Calculated properties

Si0.5Ge0.5/Si(111) heterostructure with an interfacial Ge or Si atom replaced by As, 2D concentration of 0.65×10¹⁴ atoms per cm² | r2SCAN (remark: the alloy is an ordered stand-in) | E(impurity at interface) − E(impurity in bulk Si) 0.01 eV | interfacial segregation energy relative to bulk Si0.5Ge0.5 -0.02 eV
cubic Cr2F6OV2 (Fd-3m) | r2SCAN+U | energy above the hull (EAH) 169 meV per atom | density 4.28 g cm⁻³
Ba2IrAl (R3m) | r2SCAN | mean density of states in a window of roughly ±0.2 eV centred on E_F 0.993 states/eV per atom | average electron speed at the Fermi level 2.447 10⁵ m/s | arithmetic mean of the Voigt and Reuss shear moduli 5.04 GPa | isotropic Young's modulus in the Voigt–Reuss–Hill (VRH) scheme 13.94 GPa | stiffness matrix element C11 47.59 GPa | stiffness matrix element C12 29.42 GPa
monoclinic CoLi2O12P4 (C2/c) | r2SCAN+U | ΔE_f -2.38 eV per atom
Sc2W3O12 (Pbcn), neutral O vacancy, site 8d at 0.03 0.32 0.42, O-rich | r2SCAN | defect formation energy without geometry optimisation 5.98 eV | net moment change 0.0 Bohr magnetons
L10 FePd (P4/mmm) | r2SCAN | average second-order on-site IFC of Fe atoms 108 N/m | average second-order on-site IFC of Pd atoms 163 N/m
rhombohedral scandium zirconium nitride Sc3Zr2N4 (R-3m) | r2SCAN | elongation ratio of the Wulff shape 1 | degree of flatness of the equilibrium particle shape 1.18 | area fraction of the dominant facet family in the Wulff shape 76 % | weighted surface energy of the Wulff shape 1.47 J m⁻² | formation energy of a 5 nm nanoparticle -1.698 eV per atom
monoclinic Re2S3Se (Pm) | LDA | mean density of states in a window of roughly ±0.2 eV centred on E_F 0.264 states/eV per atom